Calculated properties

| formula | space group | case | functional | remark | result |
|---|---|---|---|---|---|
| YbAu | Pnma, #62 | - | DFT (r2SCAN) | - | shear modulus G 25.8 GPa; elastic modulus (E) 68.7 GPa; Poisson's ratio 0.33; density ρ 12.8 g/cm3; bulk modulus B 66.3 GPa; universal anisotropy index A^U 0.66 |
| CaAg2Te2 | P-3m1, #164 | - | r²SCAN+rVV10 | - | rms atomic displacement of silver per Cartesian direction at 0 K 0.054 Å; rms atomic displacement of calcium per Cartesian direction at 0 K 0.057 Å; rms atomic displacement of tellurium per Cartesian direction at 0 K 0.042 Å |
| BaAgAl2 | R-3m, #166 | - | PET-OMat-S (machine-learned potential) | without LO-TO splitting | ω_max(Γ) 256 1/cm |
| zirconia(110) (polar orthorhombic hafnia structure)/zinc(0001) interface | - | - | r²SCAN+rVV10 | this method failed a lab check: a work of adhesion's change between two substrates | separation work 0.94 J/m²; work of adhesion (capped at twice the metal surface energy) 0.94 J/m² |
| MnRu2Li | R-3m, #166 | under an applied pressure of 6 GPa | DFT-PBEsol | - | change in cell volume -2.620 % |
| AuSiAs | R3m, #160 | - | PET-MAD-S 1.6+D3(BJ) (machine-learned potential) | - | formation enthalpy -0.06 eV per atom |
| SrScAsO | Pmc21 | - | r²SCAN shifted to the HSE06 gap | - | zero-frequency electronic refractive index 2.43; ε∞ 5.90; refractive index n (λ = 589 nm) 2.75; birefringence in the long-wavelength limit 0.274; refractive-index anisotropy at 589 nm 0.422; photon energy at which the direct absorption coefficient reaches 1 μm⁻¹ 2.39 eV |
| Y3O4Cl | Cmcm, #63 | - | DFT (r2SCAN) | - | mean on-site force constant Φii of Y 258 N/m; mean on-site force constant Φii of O 183 N/m; mean on-site force constant Φii of Cl 32 N/m |
| AgCuV2O6 | C2/c, #15 | - | r²SCAN shifted to the HSE06 gap | - | principal index of refraction at λ = 589 nm with vibration direction 17° from c 2.64; refractive index at 589 nm for light polarized along b 3.19; refractive index for 589 nm light polarised at an angle of 39° to the a-axis 3.56 |
| Pd4Pt16As5Se11 | P1, #1 | - | DFT (r2SCAN) | - | formation enthalpy -0.37 eV per atom |
| Mg2PtH | I4/mcm, #140 | (321) slab | DFT (r2SCAN) | - | surface energy σ 1.11 J/m² |
| Na4Ca2SiAs4 | Cc | - | r²SCAN+rVV10 | - | Vzz at the Si nucleus -0.92 ×10²¹ V/m²; (Vxx − Vyy)/Vzz at the Si site 0.77 |
| C4H8ClLiO2 | P2_12_12_1, #19 | - | r²SCAN and r²SCAN+rVV10 | - | largest electro-optic tensor element rij 0.31 pm/V; max. electro-optic FOM (n³r) 1.14 pm/V; maximum n³r/ε with ε along the applied field 0.30 pm/V |
| BaTi4O6 | Pmm2, #25 | - | r²SCAN+U | - | bulk modulus K 174 GPa |
| InAl5As3P3 | P3m1, #156 | - | rMGGAC | - | computed Eg^dir 2.309 eV |
| Ti3Sn | Pm-3m, #221 | Be atom occupying a Sn lattice site (Be_Sn), on 1 of 8 sublattice sites | PET-MAD-S 1.6 (machine-learned potential) | - | substitutional energy 1.30 eV |